Computed values

a model fitted to full electron-phonon transport (PBEsol, on bands fitted to HSE06's) gives ottemannite ditin trisulfide [Pnma] a maximum p-type power factor of 5.8 μW/(cm K²).